When C11H12F6 [P-1] is calculated with r2SCAN+rVV10, the formation energy is -0.58 eV atom⁻¹.
When a substitutionally disordered alloy of Sn0.952Mo0.048S2 [P-3m1] is calculated with r2SCAN+rVV10, the formation energy is -0.52 eV atom⁻¹.
We ran r2SCAN+rVV10 on CeS3 [P21/m] and found that its formation energy is -1.56 eV atom⁻¹.
We ran PBEsol on B2NP [P3m1] and found that its formation energy is -0.34 eV atom⁻¹.
When Ru9Ir7 [P3m1] is calculated with r2SCAN+SOC (remark: doubtful: it includes the strain energy of another functional's geometry), the formation energy is -0.01 eV atom⁻¹.
When V5Al2C3 [R-3m] is calculated with r2SCAN, the formation energy is -0.60 eV atom⁻¹.
When a sheet of LuOBr is calculated with r2SCAN+D3(BJ), the formation energy is -3.25 eV atom⁻¹.
We ran r2SCAN on ThOs4As9P3 [R3] and found that its formation energy is -0.50 eV atom⁻¹.
When Ba2NiMnClF7 [P21/m] is calculated with r2SCAN+U, the formation energy is -3.29 eV atom⁻¹.
We ran r2SCAN+rVV10 on C6H24F6N2O2Sn [C2/m] and found that its formation energy is -0.82 eV atom⁻¹.
We ran HSE06 on MgIn4As4Se [R3m] and found that its formation energy is -0.54 eV atom⁻¹.
We ran r2SCAN on Zr3GeO [Cmcm] and found that its formation energy is -1.62 eV atom⁻¹.
We ran r2SCAN on LaHfTaO6 [Pmc21] and found that its formation energy is -3.61 eV atom⁻¹.
Experimentally, CsI (Pm-3m) has a formation enthalpy of -346.6 kJ/mol (B2, 298.15 K). When CsCl-type CsI [Pm-3m] is calculated with r2SCANh, the formation energy is -1.81 eV atom⁻¹.
When Hf2TiNi2Pd2As4 [Pm] is calculated with r2SCAN, the formation energy is -0.78 eV atom⁻¹.
When SnTiBr6 [Fm-3m] is calculated with r2SCAN, the formation energy is -1.14 eV atom⁻¹.
We ran r2SCAN+rVV10 on C13H14BrNO3 [C2] and found that its formation energy is -0.22 eV atom⁻¹.
When C2H15MgNO11S [P-1] is calculated with r2SCAN+rVV10, the formation energy is -1.16 eV atom⁻¹.
When LiLa2Fe2Po2O12 [P3] is calculated with r2SCAN+U, the formation energy is -1.98 eV atom⁻¹.
When NiMn3Am4O12 [P-1] is calculated with r2SCAN+U, the formation energy is -2.62 eV atom⁻¹.
When Zn12GaAl3Sb8Te10 [P1] is calculated with r2SCAN, the formation energy is -0.38 eV atom⁻¹.
When CrTiH5 [Immm] is calculated with PBEsol, the formation energy is 0.17 eV atom⁻¹.
When Na3Ag3Sb2 [R-3m] is calculated with PBEsol, the formation energy is -0.24 eV atom⁻¹.
When HfZrCN [P-3m1] (superlattice with a 4 + 4 repeat) is calculated with PBEsol, the formation energy is -1.46 eV atom⁻¹.